Simulation summary

Within r²SCAN + spin-orbit coupling, n-type carriers in BaTi(AsO$_{4}$)$_{2}$ (space group C2/m) is found to have a highest power factor over relaxation time (300 K) of 7.2 ×10¹⁰ W/(m K² s), a highest power factor over relaxation time (600 K) of 13 ×10¹⁰ W/(m K² s) and a highest power factor over relaxation time (900 K) of 18 ×10¹⁰ W/(m K² s).

Within r²SCAN, NiSn (space group P6/mmm) is found to have a mean Bader charge (Ni) of -0.32 e and a mean Bader charge (Sn) of 0.32 e.

ScRh4Sn6 (space group I-42m) was studied in r²SCAN, where its mean Bader charge (Sc) equals 1.60 e, its mean Bader charge (Rh) equals -0.96 e and its mean Bader charge (Sn) equals 0.38 e.

Within HSE06, a (11$\bar{2}$0) slab of ZrNb$_{3}$CN$_{3}$ (space group P3m1) (6.1 Å film) is found to have a work function of 3.9 eV.

A (0001) slab of Y$_{3}$Mg$_{3}$PdGa$_{2}$ (space group P$\bar{6}$2m) (Mg$_{3}$Ga$_{2}$-terminated, with Y$_{3}$Pd beneath) was studied in r²SCAN, where its work function equals 3.5 eV.

Mg$_{6}$ZnO$_{7}$ (space group I4/mmm) was studied in HSE06+BSE, where its binding energy of the lowest direct exciton equals 0.515 eV, its energy of the lowest bright exciton equals 5.173 eV and its refractive index at 589 nm with excitons equals 1.843.

Within r²SCAN+rVV10, Pt(100) grown on cubic ZnS(100), coincidence cell 2 is found to have a shortest distance across of 2.28 Å and an interface dipole of -0.545 eV.

A chemically disordered alloy of Ni$_{0.75}$Cu$_{0.25}$O (space group Fm$\bar{3}$m) was studied in r²SCAN+U, where its density equals 6.82 g/cm³ and its volume above Vegard's law equals 0.6 %.

A (510) slab of Fe$_{5}$Co$_{4}$Ge (space group C2/m) was studied in r²SCAN, where its work function equals 4.8 eV.

LiBC$_{2}$O$_{4}$F$_{2}$ (space group Cmcm) was studied in r²SCAN, where its shear modulus equals 10.9 GPa, its Young's modulus equals 27.3 GPa, its Poisson ratio equals 0.25, its density equals 2.11 g/cm³, its hydrostatic bulk modulus equals 17.9 GPa and its universal anisotropy index equals 4.2.

Ba3Sc2O5S (space group P4/mmm) (at 600 K) was studied in r²SCAN, where its lattice thermal conductivity within one 100 nm grain (a) equals 2.1 W/(m K), its lattice thermal conductivity within one 100 nm grain (b) equals 2.1 W/(m K) and its lattice thermal conductivity within one 100 nm grain (c) equals 0.89 W/(m K).

FrF3 (space group P212121) was studied in r²SCAN, where its energy above hull equals 0.0 meV/atom, its density equals 5.11 g/cm³ and its formation energy with spin-orbit coupling equals -1.526 eV/atom.

Within HSE06, a (110) slab of Mg$_{2}$Nb$_{2}$O$_{7}$ (space group C2/m) (10.4 Å film) is found to have a surface electron affinity of 3.4 eV.

Within HSE06, Ba2Pd3Ga (space group Pmm2) (on the lattice of Ba2Au3Ga) is found to have a calculated band gap of 0.0 eV.

TiCoNiGe (space group I$\bar{4}$m2) was studied in r²SCAN, where its quadrupole coupling size (Co) equals 18.1 MHz, its highest NQR line (Co) equals 3.89 MHz, its field gradient Vzz (Ni) equals -2.36 ×10²¹ V/m², its field gradient's asymmetry (Ni) equals 0.00, its quadrupole coupling size (Ni) equals 9.24 MHz and its highest NQR line (Ni) equals 4.62 MHz.

Ca$_{2}$AuZn$_{2}$ (space group Immm) was studied in r²SCAN, where its density of states within about 0.2 eV of the Fermi level equals 0.571 states/eV per atom.

Within HSE06, a zirconium dopant on a silicon site complexed with interstitial potassium in quartz (SiO$_{2}$) (space group P3$_{2}$21) (remark: the host may rearrange around Zr_Si–K_i(-1); Zr_Si–K_i(-1) may not be converged; the host may rearrange around K_i(-1)) is found to have a binding energy (positive if they attract) (Zr_Si(0) + K_i(-1) → Zr_Si–K_i(-1)) of 0.40 eV.

BaRuPtO$_{6}$ (space group P$\bar{3}$1c) was studied in PBEsol, where its net moment equals 0.2 μB/atom.

Within r²SCAN, Lu$_{2}$Pd$_{2}$In (space group P4/mbm) is found to have a unscreened plasma energy of free electrons of 3.79 eV, a least unscreened plasma energy over polarisations of 3.32 eV, a lowest plasmon of 13.47 eV, a plasmonic quality −ε1/ε2 at 633 nm of 0.43, a sunlight absorbed by an opaque piece of 37 % and a daylight through a 10 nm film of 32 %.

Within PBEsol, ordered Mg$_{0.25}$Zn$_{0.75}$O (space group R3m) (remark: without LO-TO splitting) is found to have a top optical phonon of 593 cm-1.

double perovskite Ca2CoWO6 was studied in r²SCAN+U, where its field gradient Vzz (Ca) equals -2.17 ×10²¹ V/m², its field gradient's asymmetry (Ca) equals 0.29, its quadrupole coupling size (Ca) equals 2.14 MHz, its highest NQR line (Ca) equals 0.456 MHz, its field gradient Vzz (Co) equals 10.0 ×10²¹ V/m² and its field gradient's asymmetry (Co) equals 0.31.

Within r²SCAN, Ba$_{2}$PdIn$_{2}$ (space group C2/m) is found to have a field gradient Vzz (Pd) of -7.42 ×10²¹ V/m², a field gradient's asymmetry (Pd) of 0.23, a quadrupole coupling size (Pd) of 118 MHz and a highest NQR line (Pd) of 35.2 MHz.

Within r²SCAN, YMgPt4Si2 (space group Amm2) is found to have a unscreened plasma energy of free electrons of 4.13 eV, a least unscreened plasma energy over polarisations of 3.47 eV, a lowest plasmon of 17.77 eV, a sunlight absorbed by an opaque piece of 47 %, a daylight through a 10 nm film of 31 % and a width of hyperbolic range of 0.00 eV.

Y$_{3}$Pd$_{2}$Cu (space group P2$_{1}$/m) was studied in r²SCAN, where its elastic constant (C46) equals 0.9 GPa.